Calculated properties

Pb4TiO6 in No. 9
functional: derived from HSE06, and from the study of self-trapping (r2SCAN, with the carrier's self-interaction removed), with any spin-orbit correction
theoretical bandgap with any SOC correction, minus the depth of the electron polaron level: 1.97 eV